DFT results

| compound | space group | theory | ρλ product along the least favorable axis [×10⁻¹⁶ Ω m²] |
|---|---|---|---|
| Zn4RhSr | Pmma, No. 51 | DFT (r2SCAN) | 34.8 |
| Al4Au3MgBa2 | P-4m2, No. 115 | DFT (r2SCAN) | 35.6 |
| CuPdSr | Imma, No. 74 | DFT (r2SCAN) | 25.3 |
| Ru2La2B2C | C2/m, No. 12 | DFT (r2SCAN) | 47.4 |
| Au5Ge | C2, No. 5 | DFT (r2SCAN) | 19.0 |
| Y3P2Se | I4/mmm | DFT (r2SCAN) | 25.0 |
| Zn8Ag3Ca3 | Immm, No. 71 | DFT (r2SCAN) | 18.5 |
| ZnY2 | I4/mmm, No. 139 | DFT (r2SCAN) | 31.6 |